Calculated properties

| formula | space group | case | method | result | expt. |
|---|---|---|---|---|---|
| CdGeTe2 | R-3m | - | HSE06+D3 | calculated density 7.10 g/cc | - |
| monoclinic Mg₂SbO₃(OH)₃ | No. 8 | - | r2SCAN+rVV10 | calculated density 3.93 g/cc; cohesive energy E_c 4.48 eV atom⁻¹ | - |
| CsSnBrCl2 | P4/mbm | - | r2SCAN+rVV10 | calculated density 3.88 g/cc; formation energy with respect to competing phases 14 meV atom⁻¹; cohesive energy E_c 3.26 eV atom⁻¹ | - |
| hexagonal PbTaS₂ | No. 194 | - | r²SCAN | calculated density 8.58 g/cc; formation energy with respect to competing phases -19 meV atom⁻¹; cohesive energy E_c 5.18 eV atom⁻¹; N(E_F) 0.30 per eV per atom | - |
| hexagonal IrPt₂B₂ | No. 194 | - | r²SCAN | calculated density 16.59 g/cc; formation energy with respect to competing phases 68 meV atom⁻¹; cohesive energy E_c 6.38 eV atom⁻¹; N(E_F) 0.29 per eV per atom | - |
| triclinic Cs₄PbO₄ | No. 2 | - | r²SCAN | calculated density 5.53 g/cc; formation energy with respect to competing phases -65 meV atom⁻¹; cohesive energy E_c 3.24 eV atom⁻¹ | - |
| ScPd4PtH4 | Cmmm | - | GGA-PBEsol | calculated density 10.98 g/cc; N(E_F) 0.20 per eV per atom | - |
| KBr | Pm-3m | - | GGA-PBEsol | calculated density 3.240 g/cc; mean nearest-neighbour distance 3.409 Å; cell parameter a 3.936 Å; average nearest-neighbor distance at the 8-coordinate K site 3.409 Å | KBr (NaCl type, Fm-3m): density = 2.75 g/cm³ (293 K, X-ray) |
| MgNbN2 | P63/mmc | - | r²SCAN | calculated density 5.82 g/cc; formation energy with respect to competing phases 12 meV atom⁻¹; cohesive energy E_c 5.68 eV atom⁻¹; N(E_F) 0.33 per eV per atom | - |
| cubic Li₈Cu₃Sb₄ | No. 215 | no spin | r²SCAN | calculated density 4.90 g/cc; cohesive energy E_c 2.79 eV atom⁻¹; N(E_F) 0.16 per eV per atom | - |
| tetragonal ZrNi₂Si₂ | No. 139 | - | r²SCAN | calculated density 6.48 g/cc; formation energy with respect to competing phases -43 meV atom⁻¹; cohesive energy E_c 5.71 eV atom⁻¹; N(E_F) 0.51 per eV per atom | - |
| Ho5Tl3 | P63/mcm | - | r²SCAN | calculated density 10.50 g/cc; formation energy with respect to competing phases 10 meV atom⁻¹; N(E_F) 1.00 per eV per atom | - |
| delafossite AgAlO2 | R-3m | - | r2SCAN+rVV10 | calculated density 6.35 g/cc; formation energy with respect to competing phases -60 meV atom⁻¹; cohesive energy E_c 5.38 eV atom⁻¹ | - |
| rhombohedral TlSbS₂ (thallium antimony sulfide) | No. 146 | - | r2SCAN+rVV10 | calculated density 6.15 g/cc; formation energy with respect to competing phases 36 meV atom⁻¹; cohesive energy E_c 3.21 eV atom⁻¹ | TlSbS2 (weissbergite, P-1): density = 6.1 g/cm³ (X-ray) |
| tetragonal LaIrSi | No. 109 | - | r²SCAN | calculated density 9.14 g/cc; formation energy with respect to competing phases 72 meV atom⁻¹; cohesive energy E_c 6.26 eV atom⁻¹; N(E_F) 0.43 per eV per atom | - |
| tetragonal Ca₂RhH₆ | No. 123 | - | r²SCAN | calculated density 3.39 g/cc; formation energy with respect to competing phases -4 meV atom⁻¹; cohesive energy E_c 3.27 eV atom⁻¹; N(E_F) 0.05 per eV per atom | - |
| hexagonal PrMnCo₄ | No. 187 | - | r²SCAN | calculated density 7.99 g/cc; N(E_F) 0.53 per eV per atom | - |
| tetragonal Rb₃Mn₂Cl₇ | No. 139 | - | r2SCAN+U | calculated density 3.02 g/cc; formation energy with respect to competing phases -3 meV atom⁻¹ | density = 3.01 g/cm³ (Sr3Ti2O7 type, immersion) |
| trigonal ordered Na₂.₅Li₂.₅Sb | No. 164 | - | r²SCAN | calculated density 2.17 g/cc; cohesive energy E_c 1.92 eV atom⁻¹; N(E_F) 0.134 per eV per atom | - |
| tetragonal PrFe₂Si₂ | No. 139 | - | r²SCAN | calculated density 6.12 g/cc; formation energy with respect to competing phases 9 meV atom⁻¹; N(E_F) 0.30 per eV per atom | - |
| hexagonal K₂SrCd₃ | No. 194 | - | GGA-PBE | calculated density 3.65 g/cc; formation energy with respect to competing phases 113 meV atom⁻¹; cohesive energy E_c 1.02 eV atom⁻¹; N(E_F) 0.61 per eV per atom | - |
| cubic Be(CN)₂ | No. 215 | - | GGA-PBE | calculated density 1.32 g/cc; formation energy with respect to competing phases 268 meV atom⁻¹; cohesive energy E_c 6.09 eV atom⁻¹ | - |
| hexagonal SbCl₃ (antimony(III) chloride) | No. 194 | - | r2SCAN+D4 | calculated density 2.92 g/cc; formation energy with respect to competing phases 184 meV atom⁻¹ | SbCl3 (Pnma): density = 3.14 g/cm³ (288 to 298 K) |
| tetragonal MgCoGe | No. 129 | - | r²SCAN | calculated density 5.69 g/cc; formation energy with respect to competing phases -1 meV atom⁻¹; cohesive energy E_c 3.65 eV atom⁻¹; N(E_F) 0.41 per eV per atom | - |
| orthorhombic Fe₃CrO₆ | No. 33 | - | r2SCAN+U | calculated density 4.97 g/cc; formation energy with respect to competing phases 27 meV atom⁻¹ | - |
| trigonal MgZn₂As₂ | No. 164 | - | r²SCAN | calculated density 5.33 g/cc; formation energy with respect to competing phases -21 meV atom⁻¹; cohesive energy E_c 2.51 eV atom⁻¹ | - |
| rhombohedral KAuCd₄As₂ | No. 166 | - | r²SCAN | calculated density 6.61 g/cc; formation energy with respect to competing phases -6 meV atom⁻¹; cohesive energy E_c 2.14 eV atom⁻¹; N(E_F) 0.10 per eV per atom | - |
| orthorhombic Cs₂CrO₄ (caesium chromate) | No. 63 | - | r²SCAN | calculated density 3.96 g/cc; cohesive energy E_c 4.45 eV atom⁻¹ | Cs2CrO4 (orthorhombic, Pnma): density = 4.237 g/cm³ (298 K) |
| trigonal SrH (strontium monohydride) | No. 164 | - | HSEsol | calculated density 2.91 g/cc; formation energy with respect to competing phases 68 meV atom⁻¹ | - |
| Hf2Br6Cl | P-1 | - | vdW-DF-cx | calculated density 5.31 g/cc; formation energy with respect to competing phases 28 meV atom⁻¹ | - |
| CaIrH3 | Pm-3m | - | r²SCAN | calculated density 8.00 g/cc; cohesive energy E_c 3.80 eV atom⁻¹; N(E_F) 0.152 per eV per atom | - |
| tetragonal Sc₂InCl₂F₅ | No. 123 | - | r2SCAN+rVV10 | calculated density 3.08 g/cc; formation energy with respect to competing phases 11 meV atom⁻¹; cohesive energy E_c 5.19 eV atom⁻¹ | - |